Co4Al in I4/m
functional: r²SCAN
unit-cell volume (Z = 2): 113.5 Å³

rock-salt gallium arsenide in #225
functional: RPBE
unit cell volume: 165.1 Å³
number of formula units Z: 4

HfGa<sub>2</sub> in #63
functional: HSE
volume of the unit cell: 215.6 Å³
number of formula units Z: 4

KEuHfNbO<sub>6</sub> in #131
functional: GGA-PBEsol
cell volume V: 264.6 Å³
number of formula units Z: 2